DFT results

Q: What does r²SCAN+rVV10 with HSE06 band edges give for an In dopant on a Zn site in cubic ZnTe (at the defect's most favorable μ limit) (remark: further charges may be stable)?
A: The formation energy with Fermi level at valence band top (charge +1) is -0.60 eV and the formation energy with Fermi level at valence band top (charge -1) is 3.13 eV.